AM05 gives CdAs₂ (cadmium diarsenide) [#98] a unit cell volume (Z = 4) of 297.1 Å³. RPBE gives CaSnO3 [Pnma] a unit cell volume of 263.6 Å³ and a number of formula units Z of 4. PBE+U predicts that MgCr₂O₄ (magnesium chromite) [#227] has a unit-cell volume of 599.8 Å³, a number of formula units Z of 8 and a volume per atom of 10.71 Å³. r²SCAN predicts that Co₂ZrGe₂ (cobalt zirconium germanide) [#139] has a volume of the unit cell of 143.6 Å³ and a number of formula units Z of 2. r2SCAN+rVV10 predicts that intermetallic ScPt₂Pb [#225] has a unit cell volume (Z = 4) of 297.0 Å³ and a volume per atom of 18.56 Å³. r²SCAN predicts that Hf₂ZrN (hafnium zirconium nitride) [#12] has a unit cell volume of 140.7 Å³, a number of formula units Z of 2 and a volume per atom of 17.59 Å³. optB88-vdW predicts that ZrRuN (zirconium ruthenium nitride) [#129] has a unit cell volume (Z = 2) of 78.82 Å³. r2SCAN+rVV10 predicts that Cu₄TiS₄ (copper titanium sulfide) [#121] has a volume of the unit cell (36 atoms) of 610.2 Å³. r²SCAN gives PtIrGeSi [#6] a unit cell volume of 122.4 Å³, a number of atoms in the cell of 8 and a volume per atom of 15.30 Å³. r²SCAN predicts that BaBr3 [P-1] has a unit cell volume of 324.5 Å³ and a number of atoms in the cell of 8. r²SCAN gives intermetallic TiTaOs₂ [#225] a cell volume V (16 atoms) of 244.6 Å³. r2SCAN+rVV10 gives ThCr2Si2-type SrPd₂Sb₂ [#139] a unit cell volume (Z = 2) of 234.3 Å³.